{"formula": "Ir(111) on Cu2O(111) (cuprite structure)", "xc": "r2SCAN+rVV10", "remark": "this method failed a lab check: a work of adhesion's change between two substrates", "contact angle [°]": 103}